DFT results

According to r2SCAN meta-GGA, CsH4F5 in I41/a has a nearest-neighbour H–F distance of 0.97 Å and a nearest-neighbour Cs–F distance of 3.06 Å.
According to r2SCAN meta-GGA, Li3NpAs2 in P-3m1 has a calculated band gap of the insulating spin channel of 1.40 eV.
According to r2SCAN meta-GGA, Mn4CoRu intermetallic in Cmmm, no. 65 has a ρλ along the worst axis of 22.7 ×10⁻¹⁶ Ω m² and a current spin polarization of -8 %.
According to r2SCAN+rVV10 with HSE06 band edges, F on Te's site in Cu3TaTe4 in P-43m (in the growth that favours it most) (remark: further charges may be stable) has an energy of defect formation with the Fermi level at the gap centre of 2.28 eV.
At the DFT-LDA level, the (100) face of potassium cadmium arsenide (KCdAs) in P4/nmm, no. 129 (11.3 Å film) shows a CBM depth below vacuum of 3.53 eV.
According to r2SCAN+rVV10 with HSE06 band edges, the bismuth oxide (010)/gadolinium niobate (010) interface (remark: 4f levels left out) has a valence-band offset (film minus the substrate) of 1.64 eV.
According to r2SCAN+rVV10 shifted to the HSE06 gap, Cs3PbGe2Br9 in P-3m1 has a calculated optical absorption onset relative to E_g of 0.04 eV, an absorption threshold for vertical transitions at α = 10 μm⁻¹ of 2.23 eV, a 589 nm absorption coefficient due to k-conserving transitions of 8.2 per μm and a η_max of an ideal 0.5 μm thick solar cell (direct transitions only) of 31.4 %.
At the r2SCAN+U level, VLi2O2F2 in Cm, no. 8 shows a calculated energy band gap of 1.33 eV.
According to r2SCAN+rVV10, rubidium lanthanum cerium telluride (Rb2LaCeTe4) in P2/m, no. 10 has an unsigned on-site spin magnetic moment (Ce, w/ SOC) of 1.04 μ_B.
At the r2SCAN+rVV10 with HSE06 band edges level, C2/c LiTa3O8(010) on P63mc AlN(10-10) shows a valence-band offset (film minus the substrate) of -2.26 eV and a conduction-band offset (film minus the substrate) of -3.00 eV.
At the r2SCAN meta-GGA level, barium uranium beryllium phosphide (Ba2UBe2P4) in C2/m, no. 12 shows a V_zz(Ba) of -5.06 ×10²¹ V/m², a barium electric field gradient (EFG) asymmetry parameter of 0.07, a Ba quadrupolar coupling constant C_Q (absolute value) of 28.9 MHz, a Ba NQR frequency ν_NQR (highest line) of 14.5 MHz, a V_zz(Be) of 0.09 ×10²¹ V/m² and a beryllium electric field gradient (EFG) asymmetry parameter of 0.86.
At the SevenNet-0 (machine-learned potential) level, CsRbLa2O4 in P-6m2 shows a softest optical mode frequency at q = 0 (negative if unstable) of 31.51 cm^-1.